Computed values

Y₃NiSn₃ in Imm2, element: Sn by r²SCAN+rVV10, harmonic -> upper bound over lower bound of the lowest forbidden phonon frequency range (DFT-r2SCAN, 1 if there is none) 1.11, r2SCAN ZPE 23.1 meV atom⁻¹, vib. entropy (298 K, r2SCAN) 284.9 J/(mol K), Sn phonon band center from r2SCAN 118 cm⁻¹, mean force constant of Sn (r2SCAN) 119 N/m, 1D u_rms(Sn) at 0 K (r2SCAN) 0.0391 Å